First-principles data

Crystal	Method	Work of separation [J/m²]	Shortest distance across [Å]	Interface dipole [eV]
R-3m LiCoO2(10-14) on I-42d AgInTe2(001)	r2SCAN+rVV10	0.423	2.26	-1.04